Computed values

r²SCAN+rVV10 with HSE06 band edges gives a Cd vacancy defect (v_Cd) in CdZnTe2 in #122 a no. of unpaired electrons for defect charge -1 of 1 and a no. of unpaired electrons for defect charge -2 of 0.00.